With r2SCAN+rVV10, we obtain for a film of face-centered cubic Al (110) on cubic BP (110) a shortest distance across of 2.19 Å and an interface dipole of -1.47 eV. Calculations on Fd-3m PrPt2(100) on Pm-3m SrMnO3(100) with r2SCAN+rVV10 yield a shortest distance across of 2.25 Å and an interface dipole of -2.30 eV. With r2SCAN+rVV10, we obtain for P63/mmc Zr2N2S(0001) on P41212 SiO2(101) a shortest distance across of 1.71 Å and an interface dipole of -2.78 eV. Calculations on C2/m Nb6C5(11-1) on Fm-3m SrS(100) with r2SCAN+rVV10 yield a shortest distance across of 2.64 Å and an interface dipole of 1.81 eV.